{"formula": "RhNiCuSi", "sg": "F-43m", "xc": "hybrid DFT (HSE06)", "conventional cell volume (Z = 4) [Å³]": 187.0}
{"formula": "Rh₅NiV₆", "sg": "Immm, no. 71", "xc": "DFT (r2SCAN)", "conventional cell volume (24 atoms) [Å³]": 317.3}
{"formula": "Cu₂SrO₂", "sg": "I4₁/amd, no. 141", "xc": "DFT-PBEsol", "conventional cell volume (Z = 4) [Å³]": 287.2, "volume per atom [Å³]": 14.36}
{"formula": "CsMg2I5", "sg": "C2", "xc": "DFT-PBEsol", "conventional cell volume [Å³]": 688.9, "number of formula units Z": 2}
{"formula": "Ir₃RuS₈", "sg": "R-3, no. 148", "xc": "DFT (r2SCAN)", "conventional cell volume (hexagonal axes, Z = 3) [Å³]": 553.6}
{"formula": "Se₂S₇", "sg": "P3₁, no. 144", "xc": "r2SCAN+rVV10", "conventional cell volume [Å³]": 767.3, "number of formula units Z": 3}
{"formula": "ReCrW₂O₁₂", "sg": "Imm2, no. 44", "xc": "PET-OMat-S (machine-learned potential)", "conventional cell volume (32 atoms) [Å³]": 446.3}
{"formula": "ZnNi₄La₂Ge₃", "sg": "P4mm, no. 99", "xc": "DFT (r2SCAN)", "conventional cell volume [Å³]": 173.5, "number of formula units Z": 1}
{"formula": "BiCdMn", "sg": "P4/nmm, no. 129", "xc": "DFT (r2SCAN)", "conventional cell volume (6 atoms) [Å³]": 142.6}
{"formula": "BeHg₆S₂Se₅", "sg": "R3m, no. 160", "xc": "DFT (r2SCAN)", "conventional cell volume (hexagonal axes) [Å³]": 1122, "number of atoms in the cell": 42}
{"formula": "CuCo₂NbTi", "sg": "P4₂/mnm, no. 136", "xc": "DFT (r2SCAN)", "conventional cell volume [Å³]": 268.9, "number of atoms in the cell": 20, "volume per atom [Å³]": 13.44}
{"formula": "ZnSnO", "sg": "R3m", "xc": "r2SCAN+rVV10", "conventional cell volume (hexagonal axes) [Å³]": 149.8, "number of formula units Z": 3, "volume per atom [Å³]": 16.65}